ScNb₄Ru₅ (space group P4/mmm) | DFT-r2SCAN | plasma frequency 4.24 eV | root-mean-square Fermi velocity 3.47 ×10⁵ m/s | resistivity–mean free path product (ρλ) 10.9 ×10⁻¹⁶ Ω m² | min. plasma freq. 2.73 eV | highest plasma frequency ω_p in any direction 4.82 eV | ρλ along the most favorable axis 8.44 ×10⁻¹⁶ Ω m²
MnPd₈Zn₂ (space group C2/m) | DFT-r2SCAN | mean atoms-in-molecules (AIM) charge on Mn 0.97 e | mean atoms-in-molecules (AIM) charge on Pd -0.26 e | mean atoms-in-molecules (AIM) charge on Zn 0.54 e
Ag₂GeP₂ (space group I4̄2d) | HSE06 + SOC | S_undoped(300 K) with DOS scattering 120 μV/K | S_undoped(600 K) with DOS scattering 33 μV/K | S_undoped(900 K) with DOS scattering -4 μV/K
Sc₂Pt₉Ag (space group P4/mmm) | DFT-r2SCAN | absorptive part of the interband relative permittivity at 0.5 eV 70 | absorptive part of the interband relative permittivity at 0.75 eV 62 | absorptive part of the interband relative permittivity at 1 eV 41 | absorptive part of the interband relative permittivity at 1.25 eV 24 | absorptive part of the interband relative permittivity at 1.5 eV 23 | absorptive part of the interband relative permittivity at 2 eV 29